DFT results

With r²SCAN+rVV10, we obtain for C18H11BrCl2N2O (P-1) a shortest H–N bond length of 1.01 angstrom, a shortest C–H bond length of 1.08 angstrom, a shortest C–N bond length of 1.16 angstrom, a shortest C–O bond length of 1.34 angstrom, a nearest-neighbour C–C distance of 1.36 angstrom and a shortest C–Cl bond length of 1.73 angstrom.
With r2SCAN meta-GGA, we obtain for the scandium indium oxide Sc₄In₂O₉ (No. 165) a shortest Sc–O bond length of 2.06 angstrom and a shortest In–O bond length of 2.13 angstrom.